First-principles data

Calculations on calcite-type VBO3 [R-3c] with PBEsol+U yield a band center of the strongest IR absorption of 1202 cm^-1, an integrated molar absorption coefficient of the strongest IR band of 2858 km/mol, a total infrared absorption intensity of 5014 km/mol and a wavenumber of the highest-lying longitudinal polar phonon of 1336 cm^-1. With r2SCAN, we obtain for Ba4ZrO6 [R-3c] a band center of the strongest IR absorption of 295 cm^-1, an integrated molar absorption coefficient of the strongest IR band of 2819 km/mol, a total infrared absorption intensity of 9367 km/mol and a wavenumber of the highest-lying longitudinal polar phonon of 520 cm^-1. With r2SCAN, we obtain for InGaN2 [I-42d] a band center of the strongest IR absorption of 498 cm^-1, an integrated molar absorption coefficient of the strongest IR band of 2258 km/mol, a total infrared absorption intensity of 3884 km/mol and a wavenumber of the highest-lying longitudinal polar phonon of 670 cm^-1. Calculations on winstanleyite (TiTe3O8) with r2SCAN yield a band center of the strongest IR absorption of 305 cm^-1, an integrated molar absorption coefficient of the strongest IR band of 7001 km/mol, a total infrared absorption intensity of 17573 km/mol and a wavenumber of the highest-lying longitudinal polar phonon of 804 cm^-1. Calculations on SrYScTe4 [P2/m] with r²SCAN+rVV10 and r²SCAN yield a band center of the strongest IR absorption of 143 cm^-1, an integrated molar absorption coefficient of the strongest IR band of 867 km/mol, a total infrared absorption intensity of 2389 km/mol and a wavenumber of the highest-lying longitudinal polar phonon of 242 cm^-1. With r²SCAN+U and HSE06, we obtain for PbSb2O6-type MnSb2O6 a band center of the strongest IR absorption of 523 cm^-1, an integrated molar absorption coefficient of the strongest IR band of 2554 km/mol, a total infrared absorption intensity of 5737 km/mol and a wavenumber of the highest-lying longitudinal polar phonon of 709 cm^-1. With r²SCAN+rVV10 and r²SCAN, we obtain for CsSm2CuSe4 [Cmcm] a band center of the strongest IR absorption of 163 cm^-1, an integrated molar absorption coefficient of the strongest IR band of 471 km/mol, a total infrared absorption intensity of 1777 km/mol and a wavenumber of the highest-lying longitudinal polar phonon of 214 cm^-1. Calculations on Sr2SiO3Cl2 [I4/m] with r2SCAN yield a band center of the strongest IR absorption of 1011 cm^-1, an integrated molar absorption coefficient of the strongest IR band of 859 km/mol, a total infrared absorption intensity of 3921 km/mol and a wavenumber of the highest-lying longitudinal polar phonon of 1063 cm^-1. Calculations on La3CrWO6S3 [P63/m] with r²SCAN and HSE06 yield a band center of the strongest IR absorption of 327 cm^-1, an integrated molar absorption coefficient of the strongest IR band of 2392 km/mol, a total infrared absorption intensity of 12484 km/mol and a wavenumber of the highest-lying longitudinal polar phonon of 642 cm^-1. With r2SCAN, we obtain for cristobalite-type BAsO4 [I-4] a band center of the strongest IR absorption of 921 cm^-1, an integrated molar absorption coefficient of the strongest IR band of 2577 km/mol, a total infrared absorption intensity of 5117 km/mol and a wavenumber of the highest-lying longitudinal polar phonon of 1112 cm^-1. With r²SCAN+U and HSE06, we obtain for NiSc2SnO6 [R3] a band center of the strongest IR absorption of 434 cm^-1, an integrated molar absorption coefficient of the strongest IR band of 2754 km/mol, a total infrared absorption intensity of 8943 km/mol and a wavenumber of the highest-lying longitudinal polar phonon of 713 cm^-1. Calculations on KPrF4 [Pnma] with r2SCAN yield a band center of the strongest IR absorption of 214 cm^-1, an integrated molar absorption coefficient of the strongest IR band of 295 km/mol, a total infrared absorption intensity of 1377 km/mol and a wavenumber of the highest-lying longitudinal polar phonon of 428 cm^-1.